First-principles data

HSE06 gives trigonal Sr2CdO3 [P-3m1] a unit-cell volume of 93.26 Å³ and a number of formula units Z of 1.

PBE predicts that rhombohedral AgBi2 [R-3m] has a unit cell volume (hexagonal axes, Z = 3) of 247.4 Å³ and a volume per atom of 27.49 Å³.

r2SCAN+U predicts that monoclinic Fe3(PO4)4 [P2_1/c] has a conventional cell volume (46 atoms) of 566.7 Å³ and a volume per atom of 12.32 Å³.

r2SCAN+rVV10 predicts that cubic Fr2LiGdCl6 [Fm-3m] has a volume of the unit cell of 1161 Å³, a number of atoms in the cell of 40 and a volume per atom of 29.02 Å³.

r2SCAN+rVV10 predicts that orthorhombic Mn2GeTaSe6 [Pnma] has a volume of the unit cell (80 atoms) of 1805 Å³ and a volume per atom of 22.56 Å³.

r2SCAN predicts that PdIrTe3 [Cmc21] has a cell volume (20 atoms) of 469.1 Å³.

SevenNet-0 (machine-learned potential) gives Li2Ca2BrCl5 [P1] a unit cell volume of 251.4 Å³ and a number of formula units Z of 1.

PBEsol gives tetragonal BaZn2Ga2 [I4/mmm] a unit cell volume of 211.8 Å³ and a number of formula units Z of 2.

PET-MAD-S 1.6 (machine-learned potential) gives tetragonal YMo5 [P4/mmm] a unit-cell volume (6 atoms) of 105.0 Å³.

r2SCAN+rVV10 predicts that triclinic NbTeSeI2 [P-1] has a unit-cell volume (Z = 2) of 320.8 Å³.

PBEsol gives tetragonal EuRhGa [P4/nmm] a unit-cell volume (Z = 2) of 126.1 Å³ and a volume per atom of 21.01 Å³.

MS1 predicts that cubic perovskite rubidium cadmium trichloride has a cell volume (5 atoms) of 146.1 Å³.

LDA predicts that hexagonal carborundum [P6_3/mmc] has a unit cell volume (Z = 2) of 32.68 Å³ and a volume per atom of 8.170 Å³.

MACE-MPA-0 (machine-learned potential) predicts that orthorhombic Pd2CuZn [Cmmm] has a unit cell volume of 112.5 Å³ and a number of atoms in the cell of 8.

r2SCAN predicts that Ni2In-type calcium dihydride [P6_3/mmc] has a unit cell volume of 66.89 Å³ and a number of atoms in the cell of 6.

MACE-MPA-0 (machine-learned potential) predicts that GePb3C3Sn [Pmm2] has a unit cell volume of 165.6 Å³ and a number of atoms in the cell of 8.

PET-OMat-S (machine-learned potential) gives rhombohedral Y3Ag4 [R-3] a unit cell volume (hexagonal axes, 42 atoms) of 984.2 Å³ and a volume per atom of 23.43 Å³.

r2SCAN predicts that rhombohedral InGa(BO3)2 [R-3] has a unit-cell volume (hexagonal axes, 30 atoms) of 284.7 Å³.

r2SCAN+D3(BJ) gives monoclinic AlYO3 [P2_1/m] a unit cell volume (Z = 2) of 134.7 Å³.

r2SCAN+rVV10 predicts that monoclinic Ba12Pt5Ag [C2/m] has a cell volume of 1635 Å³ and a number of atoms in the cell of 36.

HSE06 gives tetragonal Sc2TaTi3Fe6 [I4mm] a cell volume V of 325.5 Å³ and a number of atoms in the cell of 24.

r2SCAN gives orthorhombic Zr6AsSe2 [Pnnm] a unit cell volume of 730.8 Å³ and a number of formula units Z of 4.

LDA predicts that tetragonal silver gallium germanium sulfide [I-4] has a volume of the unit cell (14 atoms) of 294.4 Å³ and a volume per atom of 21.03 Å³.

PET-OMat-S (machine-learned potential) predicts that β1-Cu3Al [Fm-3m] has a unit cell volume (Z = 4) of 198.2 Å³.

HSEsol gives monoclinic Ag2PdBr6 [C2/m] a cell volume V of 515.3 Å³, a number of atoms in the cell of 18 and a volume per atom of 28.63 Å³.

r2SCAN gives tetragonal Li2NiGe2 [I4_1/amd] a volume of the unit cell of 284.6 Å³, a number of formula units Z of 4 and a volume per atom of 14.23 Å³.

PBE predicts that monoclinic SnCuO2 [Pm] has a cell volume (12 atoms) of 164.1 Å³.

r2SCAN+U predicts that V3Tc2F15 [P-1] has a cell volume V of 261.2 Å³ and a number of atoms in the cell of 20.

MACE-MPA-0 (machine-learned potential) gives yavapaiite-type SrGeP2O8 [C2/m] a volume of the conventional unit cell of 308.0 Å³ and a number of formula units Z of 2.

PBEsol predicts that tetragonal samarium orthovanadate [I4_1/a] has a volume of the unit cell of 292.6 Å³ and a number of formula units Z of 4.

HSEsol predicts that AgGaSn2 [P4/mmm] has a cell volume (4 atoms) of 87.15 Å³.

PBEsol predicts that orthorhombic MnOsCoNi5 [Pmm2] has a unit-cell volume of 88.46 Å³, a number of atoms in the cell of 8 and a volume per atom of 11.06 Å³.